| formula | space group | system | functional | remark | result |
|---|---|---|---|---|---|
| S3 Se1 Sn3 | P21/m | free holes | HSE06 + SOC | - | thermopower S with 1e+18 carriers/cm³ at room temperature 386 μV K⁻¹; thermopower S with 1e+19 carriers/cm³ at room temperature 234 μV K⁻¹; thermopower S with 1e+20 carriers/cm³ at room temperature 60 μV K⁻¹ |
| Ag1 Ca1 O4 V1 | Pnma | free holes | r2SCAN + SOC | - | thermopower S with 1e+18 carriers/cm³ at room temperature 693 μV K⁻¹; thermopower S with 1e+19 carriers/cm³ at room temperature 495 μV K⁻¹; thermopower S with 1e+20 carriers/cm³ at room temperature 302 μV K⁻¹; thermopower S with 1e+21 carriers/cm³ at room temperature 137 μV K⁻¹ |
| Li2 O6 Sn1 Te1 | Pnn2 | free holes | HSE06 + SOC | - | thermopower S with 1e+18 carriers/cm³ at room temperature 651 μV K⁻¹; thermopower S with 1e+19 carriers/cm³ at room temperature 453 μV K⁻¹; thermopower S with 1e+20 carriers/cm³ at room temperature 259 μV K⁻¹; thermopower S with 1e+21 carriers/cm³ at room temperature 96 μV K⁻¹ |
| Ag2 Ba1 S4 Zr1 | I222 | free holes | r2SCAN + SOC | - | thermopower S with 1e+18 carriers/cm³ at room temperature 386 μV K⁻¹; thermopower S with 1e+19 carriers/cm³ at room temperature 197 μV K⁻¹; thermopower S with 1e+20 carriers/cm³ at room temperature 61 μV K⁻¹ |
| CuScS2 | P3m1 | electrons | HSE06 + SOC | - | thermopower S with 1e+18 carriers/cm³ at room temperature -590 μV K⁻¹; thermopower S with 1e+19 carriers/cm³ at room temperature -393 μV K⁻¹; thermopower S with 1e+20 carriers/cm³ at room temperature -204 μV K⁻¹; thermopower S with 1e+21 carriers/cm³ at room temperature -69 μV K⁻¹ |
| Sm4O4Se3 | Amm2 | electrons | r2SCAN + SOC | - | thermopower S with 1e+18 carriers/cm³ at room temperature -471 μV K⁻¹; thermopower S with 1e+19 carriers/cm³ at room temperature -280 μV K⁻¹; thermopower S with 1e+20 carriers/cm³ at room temperature -128 μV K⁻¹; thermopower S with 1e+21 carriers/cm³ at room temperature -34 μV K⁻¹ |
| MgSnTeO6 | P321 | electrons | r2SCAN + SOC | - | thermopower S with 1e+18 carriers/cm³ at room temperature -354 μV K⁻¹; thermopower S with 1e+19 carriers/cm³ at room temperature -169 μV K⁻¹; thermopower S with 1e+20 carriers/cm³ at room temperature -48 μV K⁻¹ |
| La5B4N9 | Pbcm | holes | r2SCAN + SOC | - | thermopower S with 1e+18 carriers/cm³ at room temperature 601 μV K⁻¹; thermopower S with 1e+19 carriers/cm³ at room temperature 404 μV K⁻¹; thermopower S with 1e+20 carriers/cm³ at room temperature 214 μV K⁻¹; thermopower S with 1e+21 carriers/cm³ at room temperature 70 μV K⁻¹ |
| BaSe2O5 | P21/c | holes | HSE06 + SOC | The holes are so heavy that they may hop rather than move in bands, which the calculation assumes | thermopower S with 1e+18 carriers/cm³ at room temperature 735 μV K⁻¹; thermopower S with 1e+19 carriers/cm³ at room temperature 537 μV K⁻¹; thermopower S with 1e+20 carriers/cm³ at room temperature 338 μV K⁻¹; thermopower S with 1e+21 carriers/cm³ at room temperature 142 μV K⁻¹ |
| zinc tetraphosphide | P41212 | free holes | HSE06 + SOC | - | thermopower S with 1e+18 carriers/cm³ at room temperature 710 μV K⁻¹; thermopower S with 1e+19 carriers/cm³ at room temperature 512 μV K⁻¹; thermopower S with 1e+20 carriers/cm³ at room temperature 314 μV K⁻¹; thermopower S with 1e+21 carriers/cm³ at room temperature 120 μV K⁻¹ |
| Bi2 Ca2 O5 | P-1 | free holes | hybrid DFT (HSE06) | - | thermopower S with 1e+18 carriers/cm³ at room temperature 679 μV K⁻¹; thermopower S with 1e+19 carriers/cm³ at room temperature 481 μV K⁻¹; thermopower S with 1e+20 carriers/cm³ at room temperature 284 μV K⁻¹; thermopower S with 1e+21 carriers/cm³ at room temperature 97 μV K⁻¹ |
| Sc4OsCl4 | C2/c | electrons | HSE06 + SOC | - | thermopower S with 1e+18 carriers/cm³ at room temperature -739 μV K⁻¹; thermopower S with 1e+19 carriers/cm³ at room temperature -540 μV K⁻¹; thermopower S with 1e+20 carriers/cm³ at room temperature -344 μV K⁻¹; thermopower S with 1e+21 carriers/cm³ at room temperature -155 μV K⁻¹ |
| F6 Pb1 Zn1 | R-3 | electrons in the conduction band | HSE06 + SOC | - | thermopower S with 1e+18 carriers/cm³ at room temperature -437 μV K⁻¹; thermopower S with 1e+19 carriers/cm³ at room temperature -244 μV K⁻¹; thermopower S with 1e+20 carriers/cm³ at room temperature -86 μV K⁻¹; thermopower S with 1e+21 carriers/cm³ at room temperature -21 μV K⁻¹ |
| RhB | P63/mmc | holes | HSE06 + SOC | - | thermopower S with 1e+18 carriers/cm³ at room temperature 0 μV K⁻¹; thermopower S with 1e+19 carriers/cm³ at room temperature 0 μV K⁻¹; thermopower S with 1e+20 carriers/cm³ at room temperature 0 μV K⁻¹; thermopower S with 1e+21 carriers/cm³ at room temperature 0 μV K⁻¹ |
| Cd1 F7 Rb1 Zr1 | Cmcm | free holes | HSE06 + SOC | The holes are so heavy that they may hop rather than move in bands, which the calculation assumes | thermopower S with 1e+18 carriers/cm³ at room temperature 806 μV K⁻¹; thermopower S with 1e+19 carriers/cm³ at room temperature 608 μV K⁻¹; thermopower S with 1e+20 carriers/cm³ at room temperature 409 μV K⁻¹; thermopower S with 1e+21 carriers/cm³ at room temperature 207 μV K⁻¹ |
| BaTa2O6 | Pmma | holes | r2SCAN + SOC | - | thermopower S with 1e+18 carriers/cm³ at room temperature 743 μV K⁻¹; thermopower S with 1e+19 carriers/cm³ at room temperature 545 μV K⁻¹; thermopower S with 1e+20 carriers/cm³ at room temperature 348 μV K⁻¹; thermopower S with 1e+21 carriers/cm³ at room temperature 155 μV K⁻¹ |
| Ag1 Ga1 Sn1 Te4 | I-4 | free holes | HSE06 + SOC | - | thermopower S with 1e+18 carriers/cm³ at room temperature 324 μV K⁻¹; thermopower S with 1e+19 carriers/cm³ at room temperature 158 μV K⁻¹; thermopower S with 1e+20 carriers/cm³ at room temperature 83 μV K⁻¹; thermopower S with 1e+21 carriers/cm³ at room temperature 40 μV K⁻¹ |
| Ba1 F1 P1 Zn1 | P4/nmm | free holes | HSE06 + SOC | - | thermopower S with 1e+18 carriers/cm³ at room temperature 577 μV K⁻¹; thermopower S with 1e+19 carriers/cm³ at room temperature 381 μV K⁻¹; thermopower S with 1e+20 carriers/cm³ at room temperature 197 μV K⁻¹; thermopower S with 1e+21 carriers/cm³ at room temperature 44 μV K⁻¹ |
| Ge1 Mg2 P4 Sn1 | I-4 | electrons in the conduction band | HSE06 + SOC | - | thermopower S with 1e+18 carriers/cm³ at room temperature -507 μV K⁻¹; thermopower S with 1e+19 carriers/cm³ at room temperature -317 μV K⁻¹; thermopower S with 1e+20 carriers/cm³ at room temperature -154 μV K⁻¹; thermopower S with 1e+21 carriers/cm³ at room temperature -57 μV K⁻¹ |
| magnesium molybdate | C2/c | free holes | HSE06 + SOC | - | thermopower S with 1e+18 carriers/cm³ at room temperature 613 μV K⁻¹; thermopower S with 1e+19 carriers/cm³ at room temperature 415 μV K⁻¹; thermopower S with 1e+20 carriers/cm³ at room temperature 217 μV K⁻¹; thermopower S with 1e+21 carriers/cm³ at room temperature 51 μV K⁻¹ |
| Mo1 O12 Y6 | R-3 | free holes | HSE06 + SOC | - | thermopower S with 1e+18 carriers/cm³ at room temperature 766 μV K⁻¹; thermopower S with 1e+19 carriers/cm³ at room temperature 567 μV K⁻¹; thermopower S with 1e+20 carriers/cm³ at room temperature 370 μV K⁻¹; thermopower S with 1e+21 carriers/cm³ at room temperature 178 μV K⁻¹ |
| SVPO | C2/m | free holes | HSE06 + SOC | The holes are so heavy that they may hop rather than move in bands, which the calculation assumes | thermopower S with 1e+18 carriers/cm³ at room temperature 711 μV K⁻¹; thermopower S with 1e+19 carriers/cm³ at room temperature 513 μV K⁻¹; thermopower S with 1e+20 carriers/cm³ at room temperature 319 μV K⁻¹; thermopower S with 1e+21 carriers/cm³ at room temperature 144 μV K⁻¹ |
| bismuth zinc titanate | Cm | free holes | r2SCAN + SOC | - | thermopower S with 1e+18 carriers/cm³ at room temperature 559 μV K⁻¹; thermopower S with 1e+19 carriers/cm³ at room temperature 361 μV K⁻¹; thermopower S with 1e+20 carriers/cm³ at room temperature 164 μV K⁻¹; thermopower S with 1e+21 carriers/cm³ at room temperature 26 μV K⁻¹ |
| F6 Sc1 Y1 | Fm-3m | electrons in the conduction band | r2SCAN + SOC | - | thermopower S with 1e+18 carriers/cm³ at room temperature -765 μV K⁻¹; thermopower S with 1e+19 carriers/cm³ at room temperature -567 μV K⁻¹; thermopower S with 1e+20 carriers/cm³ at room temperature -370 μV K⁻¹; thermopower S with 1e+21 carriers/cm³ at room temperature -178 μV K⁻¹ |